Computed values

[MACE-MPA-0 (machine-learned potential)] rhombohedral MoRu (R-3m), using the RuRh cell parameters: lowest optical phonon at the zone centre (negative if imaginary) = 83.41 cm⁻¹